Simulation summary

* SrPtRuO6 (P312), at 300 K: DFT-r2SCAN wavenumber below which vibrational modes carry 50% of the heat current 62 cm-1, wavenumber below which vibrational modes carry 90% of the heat current 153 cm-1
* ordered SrTe0.75Se0.25 (P2/c), at 600 K: r2SCAN+rVV10 wavenumber below which vibrational modes carry 50% of the heat current 46 cm-1, wavenumber below which vibrational modes carry 90% of the heat current 89 cm-1
* Cr2VS4 (Cm), at 600 K: DFT-r2SCAN wavenumber below which vibrational modes carry 50% of the heat current 78 cm-1, wavenumber below which vibrational modes carry 90% of the heat current 158 cm-1
* BaCuTiS3 (Cmcm), at 300 K: DFT-r2SCAN wavenumber below which vibrational modes carry 50% of the heat current 59 cm-1, wavenumber below which vibrational modes carry 90% of the heat current 154 cm-1
* NaAcPo2 (R-3m), at 300 K: r2SCAN+rVV10 wavenumber below which vibrational modes carry 50% of the heat current 33 cm-1, wavenumber below which vibrational modes carry 90% of the heat current 71 cm-1
* CuNi3O4 (Cmmm), at 600 K: r2SCAN+U wavenumber below which vibrational modes carry 50% of the heat current 79 cm-1, wavenumber below which vibrational modes carry 90% of the heat current 234 cm-1
* Sn2OF5 (C2/m), at 300 K: DFT-r2SCAN wavenumber below which vibrational modes carry 50% of the heat current 50 cm-1, wavenumber below which vibrational modes carry 90% of the heat current 257 cm-1
* Ba2CaB6O12 (R-3c), at 300 K: DFT-r2SCAN wavenumber below which vibrational modes carry 50% of the heat current 49 cm-1
* vanadium(III) chloride (P-1), at 300 K: r2SCAN+U+rVV10 wavenumber below which vibrational modes carry 50% of the heat current 52 cm-1, wavenumber below which vibrational modes carry 90% of the heat current 140 cm-1
* K2NiF4-type Rb2MgF4 (I4/mmm), at 300 K: DFT-r2SCAN wavenumber below which vibrational modes carry 50% of the heat current 46 cm-1, wavenumber below which vibrational modes carry 90% of the heat current 286 cm-1
* zinc selenide (R3m), at 300 K: DFT-r2SCAN wavenumber below which vibrational modes carry 50% of the heat current 43 cm-1, wavenumber below which vibrational modes carry 90% of the heat current 104 cm-1
* MgAu2F8 (P2_1/c), at 300 K: DFT-r2SCAN wavenumber below which vibrational modes carry 50% of the heat current 33 cm-1, wavenumber below which vibrational modes carry 90% of the heat current 136 cm-1
* BaScSe2F (P4/mmm), at 600 K: DFT-r2SCAN wavenumber below which vibrational modes carry 50% of the heat current 132 cm-1, wavenumber below which vibrational modes carry 90% of the heat current 246 cm-1
* BaTiTeO6 (P-31c), at 600 K: DFT-r2SCAN wavenumber below which vibrational modes carry 50% of the heat current 58 cm-1, wavenumber below which vibrational modes carry 90% of the heat current 213 cm-1